Task: estimate the r2SCAN + SOC result for CsAgBe2F6 [C2/c].
Answer: hole-band spin splitting 0.00 meV, valence-band spin-splitting coefficient α 0.00 eV Å, conduction-band spin splitting 0.00 meV and SOC-induced spin-splitting parameter α (conduction band) 0.00 eV Å

Q: What does r2SCAN + SOC give for Fr2RaP2O6 [R-3m]?
A: The hole-band spin splitting is 0.00 meV, the valence-band spin-splitting coefficient α is 0.00 eV Å, the conduction-band spin splitting is 0.00 meV and the SOC-induced spin-splitting parameter α (conduction band) is 0.00 eV Å.

Q: What does r2SCAN + SOC give for Ga2Sn2S5 [No. 33]?
A: The hole-band spin splitting is 1 meV and the conduction-band spin splitting is 58 meV.

Q: What does r2SCAN + SOC give for HgZnSe2 [P-4m2]?
A: The hole-band spin splitting is 0.00 meV, the conduction-band spin splitting is 0.00 meV and the SOC-induced spin-splitting parameter α (conduction band) is 0.14 eV Å.

Q: What does r2SCAN + SOC give for Ba2GeTe3 [No. 15]?
A: The hole-band spin splitting is 0.00 meV, the valence-band spin-splitting coefficient α is 0.00 eV Å, the conduction-band spin splitting is 0.00 meV and the SOC-induced spin-splitting parameter α (conduction band) is 0.00 eV Å.

Q: What does r2SCAN + SOC give for Cs3KH4 [No. 65]?
A: The hole-band spin splitting is 0.00 meV, the valence-band spin-splitting coefficient α is 0.00 eV Å, the conduction-band spin splitting is 0.00 meV and the SOC-induced spin-splitting parameter α (conduction band) is 0.00 eV Å.

Q: What does r2SCAN + SOC give for CsK2HgBr5 [No. 71]?
A: The hole-band spin splitting is 0.00 meV, the valence-band spin-splitting coefficient α is 0.00 eV Å, the conduction-band spin splitting is 0.00 meV and the SOC-induced spin-splitting parameter α (conduction band) is 0.00 eV Å.

Q: What does r2SCAN + SOC give for C8H16N2O6S [No. 15]?
A: The hole-band spin splitting is 0.00 meV, the valence-band spin-splitting coefficient α is 0.00 eV Å, the conduction-band spin splitting is 0.00 meV and the SOC-induced spin-splitting parameter α (conduction band) is 0.00 eV Å.